## ordered In₀.₇₅Ga₀.₂₅P (P4̄3m)
PW91 results
cell volume (8 atoms): 199.5 Å³

## RaThBr₆ (C2/c)
r2SCAN+rVV10 results
unit cell volume (32 atoms): 1194 Å³
volume per atom: 37.32 Å³

## cubic zinc selenide
DFT-PBE results
unit cell volume: 188.6 Å³
number of formula units Z: 4

## Al₆SbPAs₄ (Cm)
GFN1-xTB (tight binding) results
unit-cell volume: 529.7 Å³
number of formula units Z: 2

## Ge5Te6 (R-3m)
rev-vdW-DF2 results
volume of the unit cell (hexagonal axes, 33 atoms): 900.5 Å³

## tetragonal thallium indium diselenide (I4/mcm)
DFT-PBE results
unit-cell volume (Z = 4): 477.3 Å³

## copper molybdate (CuMoO₄) (P2₁/c)
DFT-r2SCAN results
conventional cell volume: 624.0 Å³
number of formula units Z: 8
volume per atom: 13.00 Å³

## Hf4CrC2N3 (I4mm)
SevenNet-l3i5 (machine-learned potential) results
remark: not the ground state
cell volume: 233.5 Å³
number of atoms in the cell: 20

## K₄Ag₂Au₂SeS₃ (Imm2)
DFT-PBEsol results
volume of the conventional unit cell (24 atoms): 597.9 Å³

## HfTi₃O₈ (P3m1)
DFT-PBEsol results
unit cell volume: 308.0 Å³
number of formula units Z: 1

## NbSb (P6₃/mmc)
DFT-r2SCAN results
unit cell volume: 84.68 Å³
number of atoms in the cell: 4

## NiFe (Pmmn)
PET-OMat-S (machine-learned potential) results
unit cell volume: 44.93 Å³
number of atoms in the cell: 4

## LiCrS₂ (P3̄m1)
r2SCAN+rVV10 results
cell volume V: 61.96 Å³
number of formula units Z: 1

## Sr₃Ca₃As₄P₂ (P6̄2m)
DFT-HSE06 results
cell volume (Z = 1): 334.4 Å³

## C₆H₄N₂O (P2₁/c)
r2SCAN+rVV10 results
cell volume V (Z = 4): 520.0 Å³

## LaSc2O4 (Fd-3m)
DFT-r2SCAN results
cell volume (Z = 8): 800.8 Å³

## YCu₄Zn₂ (I4/mmm)
r2SCAN+SOC results
volume of the conventional unit cell: 202.1 Å³
number of formula units Z: 2

## Y₂PtTe₂ (R3̄m)
DFT-r2SCAN results
unit-cell volume (hexagonal axes, Z = 3): 484.2 Å³
volume per atom: 32.28 Å³

## Cs₂CuNbSe₄ (Fddd)
DFT-PBE results
cell volume V (64 atoms): 2272 Å³
volume per atom: 35.50 Å³

## BaSrNiPtPb₆ (Amm2)
PET-OMat-S (machine-learned potential) results
volume of the unit cell (20 atoms): 591.7 Å³

## Ti₄NbC₄ (C2/m)
DFT-r2SCAN results
unit cell volume: 208.3 Å³
number of formula units Z: 2

## gamma-titanium aluminide
PET-OMAD-S (machine-learned potential) results
cell volume: 31.55 Å³
number of formula units Z: 1

## CdHg2Zn2Te5 (I-4m2)
Stillinger-Weber (force field) results
unit cell volume: 630.2 Å³
number of atoms in the cell: 20
volume per atom: 31.51 Å³

## AuInTe₂ (I4̄2m)
r2SCAN+SOC results
cell volume V: 557.4 Å³
number of formula units Z: 4
volume per atom: 34.84 Å³

## cesium hexabromostannate (Cs₂SnBr₆) (Fm3̄m)
rVV10 results
conventional cell volume (Z = 4): 1263 Å³

## Ni₂GeSi (Pmc2₁)
DFT-PBEsol results
conventional cell volume: 99.77 Å³
number of formula units Z: 2
volume per atom: 12.47 Å³

## Ag₅Cu (P3̄m1)
EAM (force field) results
unit-cell volume: 98.44 Å³
number of formula units Z: 1

## Pt₄Si₅Ge₃ (P4̄3m)
DFT-PBEsol results
volume of the conventional unit cell: 200.2 Å³
number of formula units Z: 1

## ZrMoN₂ (P6̄)
r2SCAN-L results
volume of the unit cell (Z = 3): 141.9 Å³

## CaHf₂Pt₂ (I4/mmm)
DFT-PBEsol results
cell volume V (Z = 2): 221.9 Å³

## GaAl₃N₂As₂ (Cm)
DFT-r2SCAN results
volume of the conventional unit cell (16 atoms): 251.0 Å³

## Cr₂VAs₂I₂ (C2/m)
MACE-MPA-0 (machine-learned potential) results
conventional cell volume: 339.5 Å³
number of formula units Z: 2
volume per atom: 24.25 Å³